First-principles data

mBEEF predicts that Ni4LiCu in P2/m (remark: another spin order may be lower) has a magnetic moment per formula unit of 2.64 μB. LDA (VWN) predicts that trigonal AlCoCu2 in P3m1, no. 156 (remark: doubtful; another spin order may be lower) has a total spin moment per formula unit of 0.84 μB. BEEF-vdW predicts that Fe3Co3Ni in I4mm (remark: another spin order may be lower) has a total magnetic moment of 13.57 μB/formula unit. DFT-r2SCAN gives monoclinic MoO2F2·H2O in P21/m, no. 11 a total spin moment per formula unit of 0.00 μB. GAM gives tetragonal Ni8Sb in I4/mmm, no. 139 a total magnetic moment of 2.62 μB per formula unit. DFT-r2SCAN predicts that Sr2NiSi in Pmmn has a net moment per formula unit of 0.00 μB. DFT-r2SCAN predicts that tetragonal In2Fe in P4/mmm, no. 123 has a net magnetic moment of 0.00 μB per formula unit. DFT-r2SCAN predicts that orthorhombic Li4B3C5 in Cmm2, no. 35 has a total spin moment per formula unit of 0.00 μB.